Task: estimate the DFT (r2SCAN) result for EuMnH5 [Pnma].
Answer: per-atom electron population of the occupied Eu(5d) states 1.6, occupied Eu 5d band center relative to the Fermi level -4.66 eV, per-atom electron population of the occupied Eu(4f) states 6.8, occupied Eu 4f band center relative to the Fermi level -0.35 eV, per-atom electron population of the occupied Mn(3d) states 5.8 and occupied Mn 3d band center relative to the Fermi level -2.91 eV

Q: What does DFT (r2SCAN) give for Sc3Au9Zn2 [Immm]?
A: The per-atom electron population of the occupied Sc(3d) states is 1.9, the occupied Sc 3d band center relative to the Fermi level is -2.72 eV, the per-atom electron population of the occupied Au(5d) states is 9.7, the occupied Au 5d band center relative to the Fermi level is -4.90 eV, the per-atom electron population of the occupied Zn(3d) states is 10 and the occupied Zn 3d band center relative to the Fermi level is -7.63 eV.

Q: What does r2SCAN+rVV10 give for C8H8ClNO [Cc]?
A: The per-atom electron population of the occupied N(2p) states is 3.7, the occupied N 2p band centre relative to the VBM is -6.01 eV, the per-atom electron population of the occupied Cl(3p) states is 5.1 and the occupied Cl 3p band centre relative to the VBM is -3.08 eV.

Task: estimate the r2SCAN+rVV10 result for Cs2CuMnS4 [Fddd].
Answer: per-atom electron population of the occupied S(3p) states 4.8 and occupied S 3p band centre relative to the VBM -2.85 eV